Computed values

Crystal; Space group; Method; Result
Mg1 Ni2 Y3; P4/mmm; r²SCAN; "electrons per atom (filled shells, Y 4d) 2.3; band centre from the Fermi level (filled shells, Y 4d) -1.87 eV; electrons per atom (filled shells, Ni 3d) 8.9; band centre from the Fermi level (filled shells, Ni 3d) -1.82 eV"
Au1 K4 O4; I4/m; r²SCAN; "electrons per atom (filled shells, K 3p) 5.9; band centre from the valence band top (filled shells, K 3p) -12.79 eV; electrons per atom (filled shells, Au 5d) 8.5; band centre from the valence band top (filled shells, Au 5d) -4.89 eV; electrons per atom (filled shells, O 2p) 5.1; band centre from the valence band top (filled shells, O 2p) -1.59 eV"
Mn6 Sn6 Tb1; P6/mmm; r²SCAN; "electrons per atom (filled shells, Tb 5d) 2.5; band centre from the Fermi level (filled shells, Tb 5d) -2.51 eV; electrons per atom (filled shells, Mn 3d) 5.7; band centre from the Fermi level (filled shells, Mn 3d) -3.00 eV; electrons per atom (filled shells, Sn 5s) 1.5; band centre from the Fermi level (filled shells, Sn 5s) -7.73 eV"
Co1 Fe1 Y2; Amm2; r²SCAN; "electrons per atom (filled shells, Y 4d) 2.1; band centre from the Fermi level (filled shells, Y 4d) -1.66 eV; electrons per atom (filled shells, Fe 3d) 6.8; band centre from the Fermi level (filled shells, Fe 3d) -2.49 eV; electrons per atom (filled shells, Co 3d) 7.9; band centre from the Fermi level (filled shells, Co 3d) -1.99 eV"
Rh1 Si3 U2; P6/mmm; r²SCAN; "electrons per atom (filled shells, U 6d) 2.7; band centre from the Fermi level (filled shells, U 6d) -3.06 eV; electrons per atom (filled shells, U 5f) 2.9; band centre from the Fermi level (filled shells, U 5f) -0.66 eV; electrons per atom (filled shells, Rh 4d) 8.3; band centre from the Fermi level (filled shells, Rh 4d) -3.22 eV"
Ge1 P1 Rh2; P21/c; r²SCAN; "electrons per atom (filled shells, P 3p) 3.3; band centre from the Fermi level (filled shells, P 3p) -5.26 eV"
Cu1 Mg4 Zn1; I422; r²SCAN; "electrons per atom (filled shells, Cu 3d) 9.9; band centre from the Fermi level (filled shells, Cu 3d) -3.39 eV; electrons per atom (filled shells, Zn 3d) 10; band centre from the Fermi level (filled shells, Zn 3d) -7.75 eV"
Ra(XeF2)5(AsF6)2; Fmmm; r²SCAN; "electrons per atom (filled shells, As 4s) 0.6; band centre from the valence band top (filled shells, As 4s) -9.51 eV; electrons per atom (filled shells, As 4p) 0.9; band centre from the valence band top (filled shells, As 4p) -5.63 eV; electrons per atom (filled shells, Xe 5p) 4.6; band centre from the valence band top (filled shells, Xe 5p) -2.35 eV"
Ag3 Sc2 Te6 Y1; C2/m; r²SCAN+rVV10; "electrons per atom (filled shells, Ag 4d) 9.9; band centre from the valence band top (filled shells, Ag 4d) -4.02 eV; electrons per atom (filled shells, Y 4d) 1.9; electrons per atom (filled shells, Sc 3d) 1.6; band centre from the valence band top (filled shells, Sc 3d) -2.52 eV; electrons per atom (filled shells, Te 5s) 1.8"
Hf2TiAgN; P4/mmm; r²SCAN; "electrons per atom (filled shells, Hf 5d) 2.9; band centre from the Fermi level (filled shells, Hf 5d) -2.37 eV; electrons per atom (filled shells, Ti 3d) 2.8; band centre from the Fermi level (filled shells, Ti 3d) -1.73 eV; electrons per atom (filled shells, Ag 4d) 9.6; band centre from the Fermi level (filled shells, Ag 4d) -5.25 eV"
Ge1 Rh1 Ta1; Pnma; r²SCAN; "electrons per atom (filled shells, Ta 5d) 4.0; band centre from the Fermi level (filled shells, Ta 5d) -2.75 eV; electrons per atom (filled shells, Rh 4d) 8.3; band centre from the Fermi level (filled shells, Rh 4d) -3.25 eV; electrons per atom (filled shells, Ge 4s) 1.3; band centre from the Fermi level (filled shells, Ge 4s) -10.17 eV"
Sc3AsSe2; Immm; r²SCAN; "electrons per atom (filled shells, Se 4p) 4.8; band centre from the Fermi level (filled shells, Se 4p) -5.09 eV"
SrLaGa2; P21/m; r²SCAN; "electrons per atom (filled shells, La 5d) 2.1; band centre from the Fermi level (filled shells, La 5d) -1.49 eV; electrons per atom (filled shells, La 4f) 0.1; band centre from the Fermi level (filled shells, La 4f) -0.90 eV; electrons per atom (filled shells, Ga 4s) 1.2; band centre from the Fermi level (filled shells, Ga 4s) -5.74 eV"
O14 P4 Sr1 V2; P-1; r²SCAN+U; "electrons per atom (filled shells, V 3d) 3.0; band centre from the valence band top (filled shells, V 3d) -2.36 eV; electrons per atom (filled shells, P 3p) 1.1; band centre from the valence band top (filled shells, P 3p) -7.08 eV; electrons per atom (filled shells, O 2p) 5.0; band centre from the valence band top (filled shells, O 2p) -4.69 eV"
Cs4Ag2BiSb; Amm2; r²SCAN+rVV10; "electrons per atom (filled shells, Cs 5p) 6.0; band centre from the valence band top (filled shells, Cs 5p) -9.64 eV; electrons per atom (filled shells, Ag 4d) 9.9; band centre from the valence band top (filled shells, Ag 4d) -3.91 eV; electrons per atom (filled shells, Bi 6s) 1.8; band centre from the valence band top (filled shells, Bi 6s) -9.70 eV"
Ge8 Ni1 Y4; Pmm2; r²SCAN; "electrons per atom (filled shells, Ge 4p) 2.8; band centre from the Fermi level (filled shells, Ge 4p) -2.83 eV"
Al1 Y4; I4/m; r²SCAN; "electrons per atom (filled shells, Y 4d) 2.0; band centre from the Fermi level (filled shells, Y 4d) -1.16 eV; electrons per atom (filled shells, Al 3p) 2.4; band centre from the Fermi level (filled shells, Al 3p) -1.89 eV"
Ca2 In2 Mg1; C2/m; r²SCAN; "electrons per atom (filled shells, In 5s) 1.5; band centre from the Fermi level (filled shells, In 5s) -5.37 eV; electrons per atom (filled shells, In 5p) 3.2; band centre from the Fermi level (filled shells, In 5p) -1.49 eV"
Pd1 Se2; R-3m; r²SCAN+rVV10; "electrons per atom (filled shells, Pd 4d) 8.7; band centre from the Fermi level (filled shells, Pd 4d) -4.21 eV; electrons per atom (filled shells, Se 4p) 4.3; band centre from the Fermi level (filled shells, Se 4p) -3.48 eV"
Au3 Mg2 Pd3; Pmmm; r²SCAN; "electrons per atom (filled shells, Pd 4d) 9.5; band centre from the Fermi level (filled shells, Pd 4d) -2.41 eV; electrons per atom (filled shells, Au 5d) 9.8; band centre from the Fermi level (filled shells, Au 5d) -4.50 eV"
LaYRh4Sn2; P-6m2; r²SCAN; "electrons per atom (filled shells, La 5d) 2.0; band centre from the Fermi level (filled shells, La 5d) -2.42 eV; electrons per atom (filled shells, La 4f) 0.2; band centre from the Fermi level (filled shells, La 4f) -1.74 eV; electrons per atom (filled shells, Y 4d) 1.9; band centre from the Fermi level (filled shells, Y 4d) -2.46 eV"
Ga1 Sn2 Zr6; P-62m; r²SCAN; "electrons per atom (filled shells, Zr 4d) 3.0; band centre from the Fermi level (filled shells, Zr 4d) -1.24 eV; electrons per atom (filled shells, Ga 4s) 1.1; band centre from the Fermi level (filled shells, Ga 4s) -6.53 eV; electrons per atom (filled shells, Ga 4p) 2.6; band centre from the Fermi level (filled shells, Ga 4p) -1.83 eV"
Cs2HfTe3O12; R-3m; r²SCAN; "electrons per atom (filled shells, Cs 5p) 6.0; band centre from the valence band top (filled shells, Cs 5p) -5.68 eV; electrons per atom (filled shells, Hf 5d) 1.7; band centre from the valence band top (filled shells, Hf 5d) -3.11 eV; electrons per atom (filled shells, Te 5s) 0.7; band centre from the valence band top (filled shells, Te 5s) -9.71 eV"
F5 K1 Li1 Y1; P21/c; r²SCAN; "electrons per atom (filled shells, K 3p) 6.0; band centre from the valence band top (filled shells, K 3p) -9.02 eV; electrons per atom (filled shells, Y 4d) 1.0; band centre from the valence band top (filled shells, Y 4d) -1.86 eV; electrons per atom (filled shells, F 2p) 5.7; band centre from the valence band top (filled shells, F 2p) -1.03 eV"
AgGa6Al; P-1; r²SCAN; "electrons per atom (filled shells, Ag 4d) 9.7; band centre from the Fermi level (filled shells, Ag 4d) -5.58 eV; electrons per atom (filled shells, Ga 4s) 1.2; band centre from the Fermi level (filled shells, Ga 4s) -5.86 eV; electrons per atom (filled shells, Ga 4p) 1.9; band centre from the Fermi level (filled shells, Ga 4p) -3.77 eV"
Pd8Al; I4/mmm; r²SCAN; "electrons per atom (filled shells, Pd 4d) 9.3; band centre from the Fermi level (filled shells, Pd 4d) -2.64 eV; electrons per atom (filled shells, Al 3p) 1.9; band centre from the Fermi level (filled shells, Al 3p) -3.92 eV"
B1 Rh3 U1; Pm-3m; r²SCAN; "electrons per atom (filled shells, U 6d) 2.5; band centre from the Fermi level (filled shells, U 6d) -3.42 eV; electrons per atom (filled shells, U 5f) 2.9; band centre from the Fermi level (filled shells, U 5f) -0.99 eV; electrons per atom (filled shells, Rh 4d) 8.2; band centre from the Fermi level (filled shells, Rh 4d) -3.03 eV"
Y4Zn5Ge6; Cmc21; r²SCAN; "electrons per atom (filled shells, Ge 4p) 3.5; band centre from the Fermi level (filled shells, Ge 4p) -3.07 eV"
Hg2Cl5; C2/c; r²SCAN+rVV10; "electrons per atom (filled shells, Hg 5d) 9.9; band centre from the Fermi level (filled shells, Hg 5d) -5.36 eV; electrons per atom (filled shells, Cl 3p) 5.4; band centre from the Fermi level (filled shells, Cl 3p) -1.79 eV"
ScRh6Si4; P-6m2; r²SCAN; "electrons per atom (filled shells, Sc 3d) 1.7; band centre from the Fermi level (filled shells, Sc 3d) -2.46 eV; electrons per atom (filled shells, Rh 4d) 8.4; band centre from the Fermi level (filled shells, Rh 4d) -3.09 eV; electrons per atom (filled shells, Si 3p) 2.7; band centre from the Fermi level (filled shells, Si 3p) -4.39 eV"
C18H28N2O9; C2; r²SCAN+rVV10; "electrons per atom (filled shells, N 2p) 3.9; band centre from the valence band top (filled shells, N 2p) -7.04 eV"
NH4GaBP2O8(OH); P21/c; r²SCAN; "electrons per atom (filled shells, N 2p) 4.2; band centre from the valence band top (filled shells, N 2p) -6.84 eV; electrons per atom (filled shells, H 1s) 0.4; band centre from the valence band top (filled shells, H 1s) -6.93 eV; electrons per atom (filled shells, Ga 4s) 0.5; band centre from the valence band top (filled shells, Ga 4s) -7.30 eV"